Task: estimate the B3LYP result for orthorhombic Ca10Ge16B6O51 (Pba2).
Answer: unit cell volume (166 atoms) 1936 Å³